Computed values

Task: estimate the r2SCAN and r2SCAN+rVV10 result for Ba3InSe4Br in I4/mcm.
Answer: static permittivity 16.9

Q: What does r2SCAN give for CaGa5 in I4/mmm?
A: The states at the Fermi level is 0.25 per eV per atom.

Task: estimate the r2SCAN result for orthorhombic CaNiSb in Pnma.
Answer: mean Bader charge (Ca) 1.35 e, mean Bader charge (Ni) -0.48 e and mean Bader charge (Sb) -0.88 e

Q: What does r2SCAN give for orthorhombic Bi2InNbO7 in Imma?
A: The mean Bader basin volume (Bi) is 17.5 Å³, the mean Bader basin volume (In) is 12.0 Å³, the mean Bader basin volume (Nb) is 8.9 Å³ and the mean Bader basin volume (O) is 13.6 Å³.

Task: estimate the r2SCAN result for RbSn2Br5 in I4/mcm.
Answer: volume 33.8 Å³ per atom

Q: What does r2SCAN give for V2SiO4 in Fddd?
A: The shear modulus is 80 GPa and the Young's modulus is 203 GPa.

Task: estimate the r2SCAN+U result for monoclinic CrSn(PO4)2 in P2_1/m (temperature: 300 K).
Answer: lattice thermal conductivity (a) 4.5 W/(m K), lattice thermal conductivity (b) 4.6 W/(m K) and lattice thermal conductivity (c) 4.3 W/(m K)

Task: estimate the r2SCAN+rVV10 result for monoclinic Ge3SeS2 in P2_1/m (temperature: 600 K).
Answer: median free path (heat carriers) 4.2 nm, median speed (heat carriers) 1.7 km/s and median lifetime (heat carriers) 2.3 ps

Task: estimate the r2SCAN+rVV10 result for triclinic ZrF4·3H2O in P-1.
Answer: hole mass (at 18° from [101]) 24 m_e and hole mass (at 17° from [10−1]) 29 m_e

Task: estimate the r2SCAN result for Ru_i migration in rhombohedral lanthanum aluminium oxide in R-3c (+1 charge state, unpaired electrons: 1).
Answer: migration barrier (in all three dimensions) 2.33 eV

Task: estimate the r2SCAN result for La3ZnN3 in P4/mmm.
Answer: volume 18.2 Å³ per atom

Q: What does HSE06 give for tetragonal ZrRh2Au in P4/mmm (lattice fixed to that of ZrRh2Cu)?
A: The density of states within about 0.2 eV of the Fermi level is 0.622 states/eV per atom and the mean Fermi velocity is 4.173 10⁵ m/s.

Q: What does r2SCAN give for hexagonal ThNiAl in P-62m?
A: The states at the Fermi level per eV per atom of its element (Th 6d) is 0.44, the states at the Fermi level per eV per atom of its element (Th 5f) is 0.13, the states at the Fermi level per eV per atom of its element (Ni 3d) is 0.20 and the states at the Fermi level per eV per atom of its element (Al 3p) is 0.20.

Q: What does r2SCAN+rVV10 give for a-Al0.75La0.25O1.5 (remark: a learned potential made the glass; this method failed its lab check; its conductivities tend to be low)?
A: The Allen-Feldman thermal conductivity (600 K) is 1.20 W/(m K).

Task: estimate the MACE-MPA-0 (machine-learned potential) result for orthorhombic TaW5 in Cmmm.
Answer: bulk modulus 355 GPa

Task: estimate the rSCAN result for BaAl2S4 in Cccm.
Answer: calculated band gap 4.12 eV
Measurements on BaAl2S4 (cubic, Pa-3) find a band gap of 4.1 eV.

Q: What does r2SCAN+rVV10 give for orthorhombic Y5AlBi2 in Pnma?
A: The site moments (Al) is -0.07 μB and the site moments (Bi) is -0.03 μB.

Task: estimate the r2SCAN result for tetragonal NdCuOTe in P4/nmm.
Answer: strongest infrared line 333 cm-1, strongest infrared line's intensity 1454 km/mol, total infrared intensity 2684 km/mol and highest polar longitudinal frequency 523 cm-1

Q: What does r2SCAN + SOC give for conduction-band electrons in hexagonal HfAuGa in P-6m2 (remark: The undoped crystal's own electrons and holes change the coefficient by 10 μV/K or more up to 10²¹ per cm³ at 300 K, up to 10²¹ at 600 K and up to 10²¹ at 900 K, and the second set's often at heavier doping and lower temperature too. Those values hang on the overlap, and on giving electrons and holes the same relaxation time. HSE06 gives these bands no gap)?
A: The highest power factor over relaxation time (300 K) is 2.9 ×10¹⁰ W/(m K² s), the highest power factor over relaxation time (600 K) is 5.3 ×10¹⁰ W/(m K² s) and the highest power factor over relaxation time (900 K) is 5.1 ×10¹⁰ W/(m K² s).

Task: estimate the r2SCAN+U result for a randomly substituted solid solution of Ca(Cr0.25Al0.75)2O4 in Pnma.
Answer: energy of formation -3.21 eV per atom

Q: What does r2SCAN give for La2MgPt3Si4 in P-4m2?
A: The elastic constant (C11) is 217 GPa, the elastic constant (C12) is 71.0 GPa, the elastic constant (C13) is 97.8 GPa, the elastic constant (C33) is 200 GPa, the elastic constant (C44) is 76.5 GPa and the elastic constant (C66) is 51.2 GPa.

Task: estimate the r2SCAN+rVV10 result for rhombohedral Na3GdI3Br3 in R3.
Answer: electrons per atom (filled shells, Gd 5d) 1.7, electrons per atom (filled shells, Gd 4f) 7.1, band centre from the valence band top (filled shells, Gd 4f) -4.53 eV, electrons per atom (filled shells, I 5p) 5.5, band centre from the valence band top (filled shells, I 5p) -1.07 eV and electrons per atom (filled shells, Br 4p) 5.6

Task: estimate the r2SCAN result for monoclinic Sr3MoN4 (110) in C2/c (terminated by half a layer of N over N).
Answer: filled surface states above valence top 0.61 eV and tensile surface stress averaged over directions 0.4 N/m

Q: What does r2SCAN give for orthorhombic Cu4Au3Ga in Immm?
A: The states at the Fermi level is 0.24 per eV per atom.